Simulation summary

Q: What does HSE06 give for orthorhombic Bi2TeO6 in P212121?
A: The unit cell volume is 535.7 Å³ and the number of atoms in the cell is 36.

Task: estimate the r2SCAN result for monoclinic Y2TeSeF2 in C2/m.
Answer: unit cell volume (Z = 4) 547.2 Å³

Q: What does PET-OMat-S (machine-learned potential) give for beta-TaRu?
A: The unit cell volume is 31.89 Å³ and the number of formula units Z is 1.

Q: What does PET-OMAD-S (machine-learned potential) give for Rb3CuO2 in R-3c?
A: The unit cell volume (hexagonal axes, Z = 6) is 822.5 Å³.

Task: estimate the MACE-MPA-0 (machine-learned potential) result for Sr2TiLaO6 in Fm-3m.
Answer: unit cell volume (Z = 4) 622.7 Å³

Q: What does HSE06 give for rhombohedral Sr2TlSbO6 in R3?
A: The unit cell volume (hexagonal axes, 30 atoms) is 450.9 Å³.

Q: What does r2SCAN give for trigonal Al4Co2Ca4Si9 in P-3m1?
A: The unit cell volume is 369.7 Å³, the number of formula units Z is 1 and the volume per atom is 19.46 Å³.

Task: estimate the PET-OMat-S (machine-learned potential) result for rhombohedral Zr2Hf2N3 in R3m.
Answer: unit cell volume (hexagonal axes, 21 atoms) 285.9 Å³ and volume per atom 13.61 Å³

Q: What does SevenNet-0 (machine-learned potential) give for beta-GaInO3?
A: The unit cell volume is 256.9 Å³ and the number of atoms in the cell is 20.

Q: What does PBEsol give for MgCdO2 in Pmmn?
A: The unit cell volume is 90.30 Å³ and the number of formula units Z is 2.

Q: What does PBE give for monoclinic Al3Ga3N4As2 in Cm?
A: The unit cell volume is 350.1 Å³ and the number of formula units Z is 2.

Task: estimate the r2SCAN result for Fe3Pt12Ga in P4/mmm.
Answer: unit cell volume (Z = 1) 235.7 Å³